[r2SCAN] WC-type CrC in P-6m2: volume of the conventional unit cell = 16.36 Å³, number of atoms in the cell = 2
[MACE-MPA-0 (machine-learned potential)] SnGe in F-43m, No. 216: volume of the conventional unit cell = 227.8 Å³, number of formula units Z = 4, volume per atom = 28.48 Å³
[LDA] La4Ga2N in I4/mmm: volume of the conventional unit cell (Z = 2) = 373.1 Å³, volume per atom = 26.65 Å³
[r2SCAN] Li18Cd11Sn9SbHS39 in P1, No. 1: volume of the conventional unit cell (79 atoms) = 1822 Å³, volume per atom = 23.06 Å³
[r2SCAN] Y4GaN5 in R-3m, No. 166: volume of the conventional unit cell (hexagonal axes) = 456.9 Å³, number of formula units Z = 3
[r2SCAN] Nb8Co in I4/mmm, No. 139: volume of the conventional unit cell (Z = 2) = 307.9 Å³
[r²SCAN+rVV10] Cs2CaCdCl6 in Fm-3m, No. 225: volume of the conventional unit cell = 1185 Å³, number of formula units Z = 4
[r2SCAN] Zr8C5 in R-3m, No. 166: volume of the conventional unit cell (hexagonal axes) = 627.5 Å³, number of formula units Z = 3
[PBE] TiSi3Ge4 in P-43m, No. 215: volume of the conventional unit cell = 185.8 Å³, number of atoms in the cell = 8
[PBE] LiRuZn2 in Fm-3m: volume of the conventional unit cell (16 atoms) = 218.2 Å³
[PBEsol] TaNbC2 in C2/c, No. 15: volume of the conventional unit cell = 351.6 Å³, number of formula units Z = 8, volume per atom = 10.99 Å³
[MACE-MPA-0 (machine-learned potential)] Ti6WO12 in R-3, No. 148: volume of the conventional unit cell (hexagonal axes) = 611.2 Å³, number of formula units Z = 3
[PBE+U] AgInV2O6 in Cmcm, No. 63: volume of the conventional unit cell = 449.6 Å³, number of formula units Z = 4
[r2SCAN] Zr2Ru12P7 in P-6: volume of the conventional unit cell = 290.2 Å³, number of formula units Z = 1
[PBE] Sc5SnS4 in R-3m, No. 166: volume of the conventional unit cell (hexagonal axes) = 572.4 Å³, number of formula units Z = 3
[PBE] KAuSe in Cmcm, No. 63: volume of the conventional unit cell (12 atoms) = 389.5 Å³
[PBEsol] Ce3In2 in Immm, No. 71: volume of the conventional unit cell = 270.5 Å³, number of formula units Z = 2
[r²SCAN+rVV10] caesium silver bismuth chloride double perovskite: volume of the conventional unit cell (Z = 4) = 1232 Å³
[HSE06] BaCu4As2 in R-3m, No. 166: volume of the conventional unit cell (hexagonal axes) = 383.0 Å³, number of atoms in the cell = 21
[r2SCAN] Ti2Ru6C in Fm-3m, No. 225: volume of the conventional unit cell = 477.8 Å³, number of formula units Z = 4
[r2SCAN] Sr3La4O9 in R3, No. 146: volume of the conventional unit cell (hexagonal axes, 48 atoms) = 892.9 Å³
[PBEsol] CsCl-type thallous iodide: volume of the conventional unit cell = 70.81 Å³, number of formula units Z = 1
[r2SCAN] MoPt2 in Immm, No. 71: volume of the conventional unit cell = 90.63 Å³, number of formula units Z = 2
[PBE] Si2P2O in Cmc2_1, No. 36: volume of the conventional unit cell = 379.1 Å³, number of atoms in the cell = 20